Task: estimate the DFT (r2SCAN) result for Zr4GeSi3 in Pm.
Answer: main component Vzz of the EFG tensor at Ge -5.61 ×10²¹ V/m², Ge quadrupolar asymmetry parameter ηQ 0.23, absolute value of eQV_zz/h at the germanium nucleus 26.6 MHz and highest zero-field quadrupole resonance frequency of the Ge nuclei 4.41 MHz

Q: What does r2SCAN+rVV10 give for MgBr2(0001) deposited on Tm2O2S(0001)?
A: The ideal work of separation is 0.342 J/m², the minimum atom–atom distance between film and substrate is 3.46 angstrom and the interface dipole potential is -0.534 eV.

Task: estimate the r2SCAN with spin–orbit coupling result for holes in zirconium tin fluoride ZrSnF6 in Fm-3m.
Answer: Seebeck coefficient α for a doping density of 1e+18/cm³ at 600 K 677 μV K⁻¹, Seebeck coefficient α for a doping density of 1e+19/cm³ at 600 K 479 μV K⁻¹, Seebeck coefficient α for a doping density of 1e+20/cm³ at 600 K 285 μV K⁻¹ and Seebeck coefficient α for a doping density of 1e+21/cm³ at 600 K 117 μV K⁻¹

Task: estimate the DFT (r2SCAN) result for beryllium sulphate (BeSO4) in I-4 (for T = 300 K).
Answer: lattice contribution to the thermal conductivity along a within one grain of size 100 nm 12 W/m-K, intragranular κ_lat along the b axis (grain size 100 nm) 12 W/m-K and lattice thermal conductivity along the c axis within a single 100 nm grain 9.9 W/m-K

Q: What does r2SCAN with spin–orbit coupling give for holes in Ca4Sb2S in I-42d?
A: The Seebeck coefficient α for a doping density of 1e+18/cm³ at 300 K is 381 μV K⁻¹, the Seebeck coefficient α for a doping density of 1e+19/cm³ at 300 K is 197 μV K⁻¹, the Seebeck coefficient α for a doping density of 1e+20/cm³ at 300 K is 81 μV K⁻¹ and the Seebeck coefficient α for a doping density of 1e+21/cm³ at 300 K is 30 μV K⁻¹.

Q: What does SevenNet-0 (machine-learned potential) give for the titanium tantalum carbide TiTa2C2 in Immm?
A: The lowest optical phonon frequency at Γ (imaginary shown as negative) is 122.1 cm-1.

Q: What does hybrid DFT (HSE06) give for the barium strontium cobalt fluoride BaSrCoF6 in P-31c?
A: The electronic dielectric constant is 2.07, the index of refraction (n) is 1.44, the birefringence magnitude is 0.026, the sub-gap reflectivity R is 0.032 and the electronic polarisability is 10.2 Å³ per formula unit.

Task: estimate the r2SCAN+rVV10 result for LiBr(100) deposited on RbF(100).
Answer: ideal work of separation 0.257 J/m², minimum atom–atom distance between film and substrate 3.21 angstrom and interface dipole potential 1.39 eV

Task: estimate the DFT (r2SCAN) result for the cadmium zinc sulfide CdZn2S3 in Cc.
Answer: maximum zone-centre phonon frequency ω_max of the modelled cell 327.7 cm-1

Task: estimate the DFT (r2SCAN) result for the thallium silver gallium sulfide TlAg2GaS4 in I-4.
Answer: main component Vzz of the EFG tensor at Tl -3.08 ×10²¹ V/m², Tl quadrupolar asymmetry parameter ηQ 0.00, main component Vzz of the EFG tensor at Ga 0.41 ×10²¹ V/m², Ga quadrupolar asymmetry parameter ηQ 0.00, absolute value of eQV_zz/h at the gallium nucleus 1.70 MHz and highest zero-field quadrupole resonance frequency of the Ga nuclei 0.849 MHz

Task: estimate the hybrid DFT (HSE06) result for the indium-scandium pair (In_Hf–Sc_Hf) in monoclinic hafnia in P21/c (remark: the host may rearrange around In_Hf–Sc_Hf(+1)).
Answer: (1+/0) level relative to the valence band maximum 0.37 eV and (1+/0) level's depth below the conduction band minimum 5.32 eV

Task: estimate the DFT (r2SCAN) result for La6Cu8P8O3 in C222.
Answer: resistivity–mean free path product along the worst axis 375 ×10⁻¹⁶ Ω m²

Q: What does r2SCAN+rVV10 give for the gold scandium oxide AuScO2 in R-3m?
A: The shear modulus is 43 GPa and the elastic modulus is 118 GPa.

Task: estimate the r2SCAN+rVV10 result for ScAsS3 in Pnma.
Answer: K/μ 1.46, longitudinal sound velocity 4.21 km/s, S-wave velocity VS 2.52 km/s, vm 2.79 km/s, Debye temperature (ΘD) 296 K and κph,min 0.65 W/m-K

Task: estimate the r2SCAN+U result for Cr(PO4)F in P-1.
Answer: volume 12 A^3/atom

Task: estimate the r2SCAN+rVV10 result for Nb2AlC(0001) deposited on HfH2(101).
Answer: ideal work of separation 3.84 J/m², minimum atom–atom distance between film and substrate 1.97 angstrom and ΔΦ (Nb2AlC relative to HfH2) 1.11 eV

Task: estimate the hybrid DFT (HSE06) result for β-lanthanum disulfide.
Answer: electronic dielectric constant 6.94, index of refraction (n) 2.63, birefringence magnitude 0.183, sub-gap reflectivity R 0.202 and electronic polarisability 11.1 Å³ per formula unit

Task: estimate the rVV10+SOC result for the Mg-Ti-Fe compound MgTi3Fe4 in R-3m.
Answer: net spin moment 0.2 μ_B/atom

Q: What does r2SCAN+rVV10 give for the rubidium platinum uranium selenide Rb2Pt3USe6 in Fmmm?
A: The valence-band effective DOS at 300 K is 5.1e+19 cm⁻³, the energy offset ΔE to the next same-spin valence band is 0.15 eV and the magnitude of the VBM offset between spin channels is 0.42 eV.

Q: What does r2SCAN+rVV10 give for the potassium silver cadmium chloride K3Ag2CdCl9 in P-3m1?
A: The main component Vzz of the EFG tensor at Ag is -0.27 ×10²¹ V/m², the Ag quadrupolar asymmetry parameter ηQ is 0.00, the main component Vzz of the EFG tensor at Cd is -0.56 ×10²¹ V/m² and the Cd quadrupolar asymmetry parameter ηQ is 0.00.

Q: What does hybrid DFT (HSE06) give for the rubidium magnesium chloride Rb6MgCl8 in Fm-3m?
A: The calculated Eg^dir is 5.91 eV.

Q: What does DFT (r2SCAN) give for the hafnium titanium germanide HfTiGe4 in Amm2?
A: The calculated E_gap is 0.0 eV.

Task: estimate the r2SCAN+U result for the copper cobalt gallium oxide CuCoGaO4 in Imma.
Answer: vibrational Helmholtz free energy at 50 K 68 meV per atom, vibrational Helmholtz free energy at 100 K 67 meV per atom, vibrational Helmholtz free energy at 200 K 60 meV per atom, vibrational Helmholtz free energy at 298 K 46 meV per atom, vibrational Helmholtz free energy at 600 K -34 meV per atom and vibrational Helmholtz free energy at 1000 K -194 meV per atom

Q: What does r2SCAN and HSE06 give for GdCu2O4 in C2/c?
A: The max. polar LO freq. is 676 cm-1.